DFT results

CaMgH2N2 (Pnnm) was studied in RPA@r2SCAN (remark: doubtful: the cell and its end members may not have kept one structure), where its excess enthalpy over a mechanical mixture of Ama2 MgHN and Ama2 CaHN equals 91.36 meV/atom.